DFT results

DFT-r2SCAN run on Ac2LiNpS6 (P2_1/c) finished: formation energy = -2.05 eV per atom
DFT-HSE06 run on Ge4Se3S (P-1), Hf on Ge's site, site 2i at 0.24 0.62 0.62 (remark: further charges may be stable) finished: zero-phonon line energy E_ZPL for capture of a hole by the defect with charge +1 = 0.81 eV, Franck–Condon relaxation energy on hole trapping by the +1 charge state = 0.16 eV, mean phonon energy ħω for hole capture at q = +1 = 29 meV, ΔEb (classical, nonradiative hole capture, q = +1) = 0.64 eV, luminescence peak if a centre of charge +1 captures a hole radiatively = 0.65 eV, emission linewidth at 300 K for hole capture by the +1 charge state = 0.23 eV
DFT-r2SCAN run on AmBa2CdO6 (Fm-3m) finished: Am spin moment magnitude (with SOC) = 2.99 μB
r2SCAN+U+rVV10 run on CoHPO3·H2O (Pca2_1) finished: B/G = 1.98, P-wave velocity VP = 5.51 km s⁻¹, vt = 3.02 km s⁻¹, average speed of sound = 3.37 km s⁻¹, Debye characteristic temperature = 469 K, theoretical minimum κL = 1.4 W/m-K
DFT (LDA) run on Ge7Si (P-4m2), neutral Ge vacancy (site 3 of 4), 32-atom cell, Si-rich (remark: doubtful: it includes the strain energy of another functional's geometry) finished: E_form = 2.80 eV
DFT-r2SCAN run on Gd2O9W2 (Pbcn) finished: formation energy relative to the convex hull = 65 meV/atom, cohesion energy = 6.72 eV per atom, theoretical density = 7.92 g/cm^3, SOC-corrected formation energy = -2.904 eV per atom [experiment: Gd2O9W2 (P21/c): formation enthalpy -3795 kJ/mol (298 K)]
r2SCAN+U run on Co3Cu3O16Te2 (P1) finished: electron m* at 4° relative to [110] = 1.0 m0, electron m* at 3° relative to [1−10] = 5.7 m0
DFT-r2SCAN run on FeIr4ZnGa2 (P4/mmm) finished: minimum Fe–Ir interatomic distance = 2.60 Å, minimum Ir–Ga interatomic distance = 2.60 Å, minimum Ir–Zn interatomic distance = 2.61 Å